With r2SCAN, we obtain for WNi8Ir2 [P-1] an absolute local spin moment on Ir including SOC of 0.18 μB and a net spin moment with SOC of 1.42 μB per formula unit.